Simulation summary

When Ga6Al2P5Sb3 (R3m) (+0.8% biaxial strain in the (11-20) plane) is calculated with r²SCAN, the strain normal to the (11-20) plane is -0.454 %.